Calculated properties

r²SCAN gives tetragonal Y2TaRuSi2 [P-4m2] a hull distance of 75 meV per atom, a cohesion energy of 6.02 eV atom⁻¹, a DOS(EF) of 0.55 per eV per atom, a γ_bare of 7.80 mJ/(mol K²), a D_calc of 7.28 g/cm^3 and a formation energy per atom including spin-orbit coupling of -0.720 eV atom⁻¹.
r²SCAN predicts that hexagonal La3RhSn3Ge2 [P-62m] has a hull distance of 77 meV per atom, a cohesion energy of 4.67 eV atom⁻¹, a DOS(EF) of 0.74 per eV per atom, a γ_bare of 15.66 mJ/(mol K²), a D_calc of 7.49 g/cm^3 and a formation energy per atom including spin-orbit coupling of -0.803 eV atom⁻¹.
r²SCAN gives hexagonal Sc6CoBi2 [P-62m] a hull distance of 8 meV per atom, a cohesion energy of 4.22 eV atom⁻¹, a DOS(EF) of 0.60 per eV per atom, a γ_bare of 12.69 mJ/(mol K²), a D_calc of 6.04 g/cm^3 and a formation energy per atom including spin-orbit coupling of -0.482 eV atom⁻¹.
r²SCAN predicts that tetragonal LaRu2Ga2B [P4/mmm] has a hull distance of 0.0 meV per atom, a cohesion energy of 5.41 eV atom⁻¹, a DOS(EF) of 0.24 per eV per atom, a γ_bare of 3.36 mJ/(mol K²) and a D_calc of 8.23 g/cm^3.
r²SCAN gives tetragonal Ni2As [P4/nmm] a hull distance of 43 meV per atom, a cohesion energy of 4.27 eV atom⁻¹, a DOS(EF) of 0.90 per eV per atom, a γ_bare of 6.36 mJ/(mol K²) and a D_calc of 8.61 g/cm^3.
r²SCAN predicts that orthorhombic VCrFe2 [Cmm2] has a hull distance of 159 meV per atom, a cohesion energy of 4.31 eV atom⁻¹, a DOS(EF) of 0.71 per eV per atom, a γ_bare of 6.72 mJ/(mol K²) and a D_calc of 7.56 g/cm^3.
r²SCAN gives tetragonal LaRu2Zn2C [P4/mmm] a hull distance of 0.0 meV per atom, a cohesion energy of 4.84 eV atom⁻¹, a DOS(EF) of 0.46 per eV per atom, a γ_bare of 6.54 mJ/(mol K²) and a D_calc of 8.47 g/cm^3.
r²SCAN predicts that rhombohedral ScCu4P2 [R-3m] has a hull distance of 62 meV per atom, a cohesion energy of 4.26 eV atom⁻¹, a DOS(EF) of 0.18 per eV per atom, a γ_bare of 2.87 mJ/(mol K²) and a D_calc of 6.40 g/cm^3.
r²SCAN predicts that tetragonal CeOsSi3 [I4mm] has a hull distance of 0.0 meV per atom, a cohesion energy of 5.90 eV atom⁻¹, a DOS(EF) of 0.62 per eV per atom, a γ_bare of 7.30 mJ/(mol K²), a D_calc of 7.77 g/cm^3 and a formation energy per atom including spin-orbit coupling of -0.671 eV atom⁻¹.
r²SCAN predicts that monoclinic EuAgScS3 [C2/m] has a hull distance of 51 meV per atom, a cohesion energy of 4.74 eV atom⁻¹, a DOS(EF) of 0.25 per eV per atom, a γ_bare of 3.60 mJ/(mol K²) and a D_calc of 5.25 g/cm^3.
r²SCAN gives BaCu4Al2 [I4/mcm] a hull distance of 64 meV per atom, a cohesion energy of 3.71 eV atom⁻¹, a DOS(EF) of 0.49 per eV per atom, a γ_bare of 8.12 mJ/(mol K²) and a D_calc of 6.14 g/cm^3.
r²SCAN gives triclinic Pt4Zn7Ga [P-1] a hull distance of 95 meV per atom, a cohesion energy of 3.42 eV atom⁻¹, a DOS(EF) of 0.26 per eV per atom, a γ_bare of 7.4 mJ/(mol K²), a D_calc of 12.18 g/cm^3 and a formation energy per atom including spin-orbit coupling of -0.410 eV atom⁻¹.
r²SCAN predicts that orthorhombic LaCoRu [Imma] has a hull distance of 74 meV per atom, a cohesion energy of 5.07 eV atom⁻¹, a DOS(EF) of 0.62 per eV per atom, a γ_bare of 4.38 mJ/(mol K²) and a D_calc of 9.06 g/cm^3.
r²SCAN gives tetragonal K2CrVN4 [I-4] a hull distance of 21 meV per atom, a cohesion energy of 4.36 eV atom⁻¹, a DOS(EF) of 0.21 per eV per atom, a γ_bare of 3.92 mJ/(mol K²) and a D_calc of 3.12 g/cm^3.
r²SCAN+rVV10 gives monoclinic La4Te3 [C2/m] a hull distance of 74 meV per atom, a cohesion energy of 5.00 eV atom⁻¹, a DOS(EF) of 0.63 per eV per atom, a γ_bare of 10.43 mJ/(mol K²), a D_calc of 6.25 g/cm^3 and a formation energy per atom including spin-orbit coupling of -1.503 eV atom⁻¹.
r²SCAN gives monoclinic Ti2Mo4Ge3C3 [C2/c] a hull distance of 76 meV per atom, a cohesion energy of 5.91 eV atom⁻¹, a DOS(EF) of 0.56 per eV per atom, a γ_bare of 15.8 mJ/(mol K²) and a D_calc of 7.67 g/cm^3.
r²SCAN+rVV10 gives monoclinic Y10Sb3Se7 [C2/m] a hull distance of 8 meV per atom, a cohesion energy of 5.39 eV atom⁻¹, a DOS(EF) of 0.44 per eV per atom, a γ_bare of 20.6 mJ/(mol K²), a D_calc of 5.90 g/cm^3 and a formation energy per atom including spin-orbit coupling of -1.849 eV atom⁻¹.
r²SCAN gives cubic Ca3AuO [Pm-3m] a hull distance of 79 meV per atom, a cohesion energy of 4.10 eV atom⁻¹, a DOS(EF) of 0.36 per eV per atom, a γ_bare of 4.30 mJ/(mol K²), a D_calc of 5.19 g/cm^3 and a formation energy per atom including spin-orbit coupling of -1.613 eV atom⁻¹.
r²SCAN gives orthorhombic CaPdAg [Imma] a hull distance of 8 meV per atom, a cohesion energy of 3.52 eV atom⁻¹, a DOS(EF) of 0.31 per eV per atom, a γ_bare of 2.22 mJ/(mol K²) and a D_calc of 6.99 g/cm^3.
r²SCAN gives hexagonal PuRh3B2 [P6/mmm] a hull distance of 0.0 meV per atom, a cohesion energy of 6.02 eV atom⁻¹, a DOS(EF) of 0.43 per eV per atom, a γ_bare of 6.00 mJ/(mol K²), a D_calc of 12.05 g/cm^3 and a formation energy per atom including spin-orbit coupling of -0.693 eV atom⁻¹.
r²SCAN gives trigonal CoPtGeAs [P3m1] a hull distance of 125 meV per atom, a cohesion energy of 4.54 eV atom⁻¹, a DOS(EF) of 0.46 per eV per atom, a γ_bare of 4.36 mJ/(mol K²), a D_calc of 10.95 g/cm^3 and a formation energy per atom including spin-orbit coupling of -0.240 eV atom⁻¹.
r²SCAN gives trigonal SrCaMg2In2 [P-3m1] a hull distance of 17 meV per atom, a cohesion energy of 2.42 eV atom⁻¹, a DOS(EF) of 0.42 per eV per atom, a γ_bare of 6.00 mJ/(mol K²) and a D_calc of 3.86 g/cm^3.
r²SCAN+rVV10 predicts that Pd2VTe6 [Pnnm] has a hull distance of 80 meV per atom, a cohesion energy of 3.54 eV atom⁻¹, a DOS(EF) of 0.41 per eV per atom, a γ_bare of 8.73 mJ/(mol K²), a D_calc of 7.60 g/cm^3 and a formation energy per atom including spin-orbit coupling of -0.332 eV atom⁻¹.
r²SCAN predicts that cubic SrPdAg4 [F-43m] has a hull distance of 101 meV per atom, a cohesion energy of 3.07 eV atom⁻¹, a DOS(EF) of 0.24 per eV per atom, a γ_bare of 3.42 mJ/(mol K²) and a D_calc of 8.62 g/cm^3.